Computed values

Formula; Space group; Method; Density [g/cm³]; Energy above competing phases [meV/atom]; Cohesive energy [eV/atom]; States at Fermi level [per eV per atom]
Lu3Os; #62; r2SCAN meta-GGA; 12.20; -26; 5.59; 0.61